Computed values

* rhombohedral Be₉B₂C₄ (R3m): r²SCAN+rVV10 total spin moment per formula unit 0.00 μB
* monoclinic RuInO₄ (P2₁/c): r²SCAN (remark: other calculations of this phase find no net moment) total spin moment per formula unit 2.87 μB
* trigonal SrMnSeO₆ (P312): r²SCAN (remark: other calculations of this phase find no net moment) total spin moment per formula unit 3.00 μB
* monoclinic ZnBe₂Te₃ (Cc): r²SCANh total spin moment per formula unit 0.00 μB
* Lu3MgPd4 (Im-3m): r²SCAN total spin moment per formula unit 0.00 μB
* orthorhombic SrNi₃O₄ (Cmmm): r²SCAN (remark: another spin order may be lower) total spin moment per formula unit 2.0 μB
* cubic Cs₂LiMnCl₆ (Fm3̄m): r²SCAN (remark: another spin order may be lower) total spin moment per formula unit 4.0 μB
* BaPd5Al3 (Cmcm): r²SCAN total spin moment per formula unit 0.00 μB
* triclinic Cs₂Al₂V₂O₉ (P1̄): r²SCAN total spin moment per formula unit 0.00 μB
* orthorhombic SrNiIn₄ (Cmcm): r²SCAN+rVV10 total spin moment per formula unit 0.00 μB
* cubic PtSbS (P2₁3): r²SCAN total spin moment per formula unit 0.00 μB
* hexagonal Sr₃CoO₅ (P6₃mc): r²SCAN+U (remark: the magnetic order is undecided) total spin moment per formula unit 5.00 μB